Simulation summary

Calculations on the (310) surface of ThTc3C (space group Pm-3m) with r2SCAN+rVV10 yield a work function Φ of 3.5 eV.

With r2SCAN+rVV10, we obtain for the (001) monoclinic La6P2Se3S surface (space group #12) (outermost layer S, subsurface La) a work function Φ of 3.3 eV.

With DFT (r2SCAN), we obtain for the (010) orthorhombic Cu3Si surface (space group #59) (outermost layer CuSi, subsurface 2 Cu) a work function Φ of 4.5 eV.

Calculations on the (100) tetragonal YCaC4 surface (space group #141) with DFT (r2SCAN) yield a work function Φ of 2.6 eV.

Calculations on the (11-21) hexagonal InPdHo surface (space group #189) (outermost layer PdIn, subsurface Ho) with DFT (r2SCAN) yield a work function Φ of 4.1 eV.

With r2SCAN+rVV10, we obtain for the (100) tetragonal Ga3NiBa surface (space group #107) (8.8 Å thick film) a work function Φ of 3.4 eV.

Calculations on the (110) L12 Pd3Sc surface (space group #221) (outermost layer half a layer of Pd, subsurface ScPd) with DFT (r2SCAN) yield a work function Φ of 4.2 eV.

Calculations on the (100) cubic Co3ScC surface (space group #221) (outermost layer Co2C, subsurface ScCo) with DFT (r2SCAN) yield a work function Φ of 4.8 eV.

Calculations on the (031) surface of Ti3IrN (space group Imma) with DFT (r2SCAN) yield a work function Φ of 4.1 eV.

With DFT (r2SCAN), we obtain for the (010) orthorhombic AgCu7 surface (space group #65) (outermost layer 2 Cu, subsurface Cu) a work function Φ of 4.4 eV.

With DFT (r2SCAN), we obtain for the (110) cubic HfRu2Si surface (space group #225) (outermost layer HfRu2Si, subsurface HfRu2Si) a work function Φ of 4.2 eV.

Calculations on the (10-14) rhombohedral Ti2CN surface (space group #166) with DFT (r2SCAN) yield a work function Φ of 3.4 eV.

With DFT-PBEsol, we obtain for the (11-20) rhombohedral SnIn2Au2Pd3 surface (space group #160) (4.4 Å thick film) a work function Φ of 4.6 eV.

With r2SCAN+rVV10, we obtain for the (001) monoclinic Al6CuNi2Rh3 surface (space group #12) (18.7 Å thick film) a work function Φ of 4.9 eV.

With DFT (r2SCAN), we obtain for the (110) cubic InCu4Tb surface (space group #216) (outermost layer 2 Cu, subsurface TbCu2In) a work function Φ of 4.3 eV.

Calculations on a Cl atom occupying a Se lattice site (Cl_Se) (site 2 of 6) in a sheet of Bi2ScSbSe6 (site fraction 1/24) with DFT-PBEsol (remark: doubtful) yield a work function Φ of 4.6 eV.

With DFT (r2SCAN), we obtain for the (110) cubic SnCoNb surface (space group #216) (spin-restricted) a work function Φ of 4.4 eV.

With r2SCAN+SOC, we obtain for the (001) monoclinic Zn2AuPd8 surface (space group #12) (17.8 Å thick film) a work function Φ of 4.6 eV.

With DFT (LDA), we obtain for a freestanding sheet of InSb2Se (parallel-stacked bilayer, Sb on top of Sb) (remark: doubtful) a work function Φ of 5.3 eV.

Calculations on the (0001) rhombohedral FeY surface (space group #166) with r2SCAN+rVV10 yield a work function Φ of 3.1 eV.

With rVV10, we obtain for a freestanding sheet of monoclinic TiSTe (space group #10) (2L) a work function Φ of 5.2 eV.

With DFT (r2SCAN), we obtain for the (100) tetragonal Ru2NbMg surface (space group #123) (outermost layer 2 Ru, subsurface MgNb) a work function Φ of 4.0 eV.

Calculations on the (001) orthorhombic Au3Zr surface (space group #59) (outermost layer 2 Au, subsurface ZrAu) with DFT (r2SCAN) yield a work function Φ of 4.6 eV.

Calculations on the (110) cubic Cr4TaHf surface (space group #216) (outermost layer half a layer of Cr, subsurface HfTaCr2) with DFT (r2SCAN) yield a work function Φ of 4.3 eV.

With DFT (r2SCAN), we obtain for the (100) monoclinic CoSi3P3 surface (space group #4) (outermost layer Si, subsurface 2 P, Si and Si) a work function Φ of 5.1 eV.

With DFT (r2SCAN), we obtain for the (110) surface of LaCu3Ru4O12 (space group Im-3) (ending in half a plane of O over O) a work function Φ of 4.8 eV.

With DFT (r2SCAN), we obtain for the (10-11) surface of Ni3Sn-type La3Al (space group P63/mmc) (ending in 2 La over La) a work function Φ of 2.7 eV.

With DFT (r2SCAN), we obtain for the (103) orthorhombic NiCrGdSmSi4 surface (space group #59) a work function Φ of 3.5 eV.

With DFT (r2SCAN), we obtain for the (101) surface of SrMgZnGe2 (space group I-4m2) (ending in Sr over Zn) a work function Φ of 2.4 eV.

With WC, we obtain for the (11-20) rhombohedral Zn4AgAu3 surface (space group #166) (4.4 Å thick film) a work function Φ of 4.6 eV.

Calculations on the (11-20) hexagonal AuScSi surface (space group #187) (8.4 Å thick film) with v2-sregTM yield a work function Φ of 4.3 eV.

With DFT (r2SCAN), we obtain for the (0001) beta-Al9Mn3Si surface (outermost layer 3 Al, subsurface Mn3Al3) a work function Φ of 4.1 eV.